First-principles data

| Crystal | Space group | Method | Result |
|---|---|---|---|
| Ca$_2$ScNbO$_6$ | Pmm2 | DFT (PBE) | volume of the unit cell 136.9 Å³; number of formula units Z 1; volume per atom 13.69 Å³ |
| MgMn4N5 | R-3m | DFT (r2SCAN) | volume of the unit cell (hexagonal axes) 274.8 Å³; number of atoms in the cell 30; volume per atom 9.160 Å³ |
| Rh$_2$Ga$_2$Ge | P-3m1 | HISS | volume of the unit cell (5 atoms) 75.74 Å³; volume per atom 15.15 Å³ |
| ordered Si$_{0.5}$Ge$_{0.5}$O$_2$ | I4$_1$/a | rVV10 | volume of the unit cell 272.4 Å³; number of atoms in the cell 24 |
| PbGeSeO$_6$ | P312 | MACE-MPA-0 (machine-learned potential) | volume of the unit cell 120.0 Å³; number of atoms in the cell 9 |
| TaWCoAl$_6$ | P2 | EAM (force field) | volume of the unit cell 149.8 Å³; number of formula units Z 1 |
| SrAu4In | F-43m | rev-vdW-DF2 | volume of the unit cell (Z = 4) 512.6 Å³ |
| ordered Si$_{2.5}$Ge$_{0.5}$C$_2$ | R3m | DFT (PBEsol) | volume of the unit cell (hexagonal axes) 358.3 Å³; number of atoms in the cell 30 |